r2SCAN run on HfCu2Si2 in Cmcm, no. 63 finished: unit cell volume (Z = 4) = 286.4 Å³
PBE run on Ba2SO5 in C2/m, no. 12 finished: unit cell volume (32 atoms) = 598.1 Å³
r2SCAN run on TaIrCuNi3 in R3m, no. 160 finished: cell volume V (hexagonal axes) = 217.3 Å³, number of atoms in the cell = 18, volume per atom = 12.07 Å³
SCAN run on Li2CdPb in P-6m2, no. 187 finished: cell volume (Z = 1) = 87.20 Å³
vdW-DF2 run on Ta2VN3 in P-6, no. 174 finished: cell volume V = 69.39 Å³, number of formula units Z = 1
PET-MAD-S 1.6 (machine-learned potential) run on Ta2CAl in R-3m finished: unit cell volume (hexagonal axes, Z = 3) = 171.8 Å³, volume per atom = 14.32 Å³
r2SCAN run on Pb2BiTaO6 in Fm-3m, no. 225 finished: unit cell volume (40 atoms) = 618.9 Å³
HSE03 run on Hf3ZrPd2 in P4mm, no. 99 finished: cell volume = 117.8 Å³, number of formula units Z = 1, volume per atom = 19.63 Å³
LDA run on sodium orthophosphate (Na3PO4) in I-42m, no. 121 finished: volume of the conventional unit cell (Z = 2) = 208.0 Å³, volume per atom = 13.00 Å³
r²SCAN+U run on Ba2NdFe3O9 in P-3c1, no. 165 finished: cell volume V = 364.8 Å³, number of atoms in the cell = 30
PBE run on HfTiO4 in Pc finished: unit cell volume (12 atoms) = 131.7 Å³
LDA run on B5P3Sb2 in R3m, no. 160 finished: volume of the conventional unit cell (hexagonal axes, Z = 3) = 415.0 Å³
r²SCAN+rVV10 run on copper tungsten selenide (Cu2WSe4) in I-42m, no. 121 finished: cell volume V (14 atoms) = 328.7 Å³, volume per atom = 23.48 Å³
PET-OMat-S (machine-learned potential) run on Au2BiS3 in P21/c, no. 14 finished: unit cell volume = 604.5 Å³, number of formula units Z = 4
PBEsol run on Pb2GaNbO6 in P4/mmm, no. 123 finished: unit cell volume (10 atoms) = 125.2 Å³
r²SCAN+SOC run on HfTiBS in P63mc, no. 186 finished: conventional cell volume (Z = 2) = 116.6 Å³
r²SCAN+rVV10 run on K3La2Sb3 in Cmcm finished: cell volume V (Z = 4) = 1352 Å³
r2SCAN run on Rb3CoO2 in Pnma, no. 62 finished: cell volume = 583.0 Å³, number of atoms in the cell = 24, volume per atom = 24.29 Å³
r2SCAN run on NaLi2TaSSe3 in Cm, no. 8 finished: volume of the conventional unit cell = 546.3 Å³, number of atoms in the cell = 16, volume per atom = 34.15 Å³
r2SCAN run on RaRu2B2 in I4/mmm, no. 139 finished: unit cell volume (Z = 2) = 187.8 Å³
PBEsol run on Ga2PSb in Ima2 finished: cell volume = 772.2 Å³, number of formula units Z = 8
r2SCAN run on Li2PbGeSe4 in I-42m, no. 121 finished: cell volume (16 atoms) = 384.3 Å³, volume per atom = 24.02 Å³
WC run on LaTaO4 in I-4m2 finished: volume of the unit cell (Z = 2) = 192.8 Å³
HSE06 run on Ba3SnTe4 in Pmm2, no. 25 finished: cell volume = 333.6 Å³, number of atoms in the cell = 8